r²SCAN run on Sc5Sb (space group P-62m) finished: Fermi-level density of states = 0.77 per eV per atom
PBEsol run on CuIn4AlSe8 (space group P-42m) finished: enthalpy of formation = -0.5 eV/atom
r2SCAN+rVV10 run on C8H8CuN6O4 (space group P2_1/c) finished: E_hull = 421 meV/atom, E_coh = 4.71 eV/atom, calculated density = 1.98 g/cm3
N12 run on Zr2Al3Ge (space group Pmm2) finished: cell volume per atom = 18 Å3/atom
r²SCAN run on PdPtZn (space group Cm) finished: enthalpy of formation = -0.5 eV/atom
r²SCAN run on CoNi2PdN (space group P4/mmm) finished: volume-normalized absorption cross section of a small nanosphere in water (400–700 nm) = 19 μm²/μm³, volume-normalized absorption cross section of a small nanosphere in water (700–1350 nm) = 5.9 μm²/μm³
r²SCAN run on SrRh2 (space group Fd-3m) finished: EFG Vzz (Sr) = 0.00 ×10²¹ V/m², EFG Vzz (Rh) = -2.09 ×10²¹ V/m², Rh quadrupolar asymmetry parameter ηQ = 0.00
HSE06 run on KTl2Br4 (space group P2/m) finished: calculated lowest direct bandgap = 0.84 eV, calculated band-gap energy (incl. SOC) = 0.60 eV
r2SCAN shifted to the HSE06 gap run on Zr2Pt2GaBi (space group I-42d) finished: refractive index perpendicular to the c axis at 589 nm = 5.71, n (E ∥ c, λ = 589 nm) = 5.94
r2SCAN+rVV10 with HSE06 band edges run on K6Na3GaSb4 (space group P6_3/mmc), substitutional Mg impurity at the Ga site (Mg_Ga), at the defect's most favorable μ limit (remark: further charges may be stable) finished: defect formation energy at mid-gap = 0.50 eV
r2SCAN with HSE06 band edges run on Ni3Sn gate on a-Al2O3 (remark: a learned potential made the glass; doubtful) finished: p-SBH = 4.007 eV
r2SCAN+U run on Na3Fe(PO4)2 (space group C2/c) finished: mean onsite force constant of the sodium atoms = 53 N/m, mean onsite force constant of the iron atoms = 248 N/m, mean onsite force constant of the phosphorus atoms = 999 N/m, mean onsite force constant of the oxygen atoms = 329 N/m